{"compound": "SrAgSn", "space_group": "P-6m2", "method": "HSE06", "cell volume [Å³]": 83.05, "number of formula units Z": 1}